We ran r²SCAN+rVV10 on LiTlY2Cl8 [P2/m] and found that its zz component of the Y electric-field-gradient tensor in its principal axis system is -6.88 ×10²¹ V/m² and its quadrupole asymmetry parameter for yttrium is 0.93. We ran r²SCAN on Rh2PdInB [P4/mmm] and found that its reflectance dip wavelength is 560 nm and its dip reflectivity R_dip is 53 %. When Zr2Ni2Cu5 [C2/m] is calculated with PBEsol, the shear modulus G is 70 GPa and the tensile modulus is 184 GPa. We ran r²SCAN on LaAgTa2O7 [I-4m2] (remark: signs depend on the cell's orientation) and found that its second-order NLO tensor element d31 is -1.48 pm/V. When Ca2Au2Sb [Immm] is calculated with r²SCAN+rVV10, the absolute value of the nuclear quadrupole coupling constant of antimony is 249 MHz and the highest Sb NQR frequency is 68.9 MHz. When VCoNiZn [F-43m] is calculated with r²SCAN, the number of electrons in occupied 3d states per V atom is 4.1, the V 3d-band center vs. EF (occupied states) is -2.22 eV, the number of electrons in occupied 3d states per Co atom is 7.9, the Co 3d-band center vs. EF (occupied states) is -2.37 eV, the number of electrons in occupied 3d states per Ni atom is 8.8 and the Ni 3d-band center vs. EF (occupied states) is -2.55 eV. We ran r²SCAN + spin-orbit coupling on electrons in the conduction band of Bi2O3 (bismuth(III) oxide) [Pbcn] and found that its Seebeck coefficient (1e+18 cm⁻³ doping, 300 K) is -443 μV/K, its Seebeck coefficient (1e+19 cm⁻³ doping, 300 K) is -249 μV/K, its Seebeck coefficient (1e+20 cm⁻³ doping, 300 K) is -87 μV/K and its Seebeck coefficient (1e+21 cm⁻³ doping, 300 K) is -20 μV/K. When the V_O defect in MgCrO4 (magnesium chromate) [Cmcm] (site 8f at 0 0.25 0.04) is calculated with r²SCAN with HSE06 band edges (remark: further charges may be stable), the number of unpaired electrons (q = +2) is 0.00 and the number of unpaired electrons (q = +1) is 1. We ran sX-LDA on BeCu2Br4 [I-42m] and found that its computed Eg is 4.0 eV. We ran r²SCAN+rVV10 on InP2S6 [R3] and found that its exfoliation energy (E_exf) is 16.1 meV Å⁻², its E_exf is 56 meV atom⁻¹, its monolayer DOS at EF is 0.61 per eV per atom, its single-layer work function Φ is 6.70 eV and its net magnetisation M of the isolated layer is 0.91 μB per formula unit. When K2IF [P4/nmm] is calculated with r²SCAN shifted to the HSE06 gap + spin-orbit coupling, the long-wavelength refractive index is 1.64, the ε∞ is 2.70, the index of refraction at 589 nm is 1.67, the double refraction at long wavelengths is 0.015, the birefringence Δn at 589 nm is 0.017 and the Abbe number is 32. We ran SevenNet-0 (machine-learned potential) on ScAgTe2 [P3m1] and found that its volume per atom is 30 Å³ per atom.